Simulation summary

r²SCAN run on hafnium titanium nitride (HfTi3N5) (Cmcm) finished: lowest optical vibration at Γ = 91 cm⁻¹, highest vibration at Γ, without the longitudinal shift = 695 cm⁻¹
r²SCAN run on gadolinium scandium oxide (Gd3ScO6) (Cmc21) finished: lowest optical vibration at Γ = 75 cm⁻¹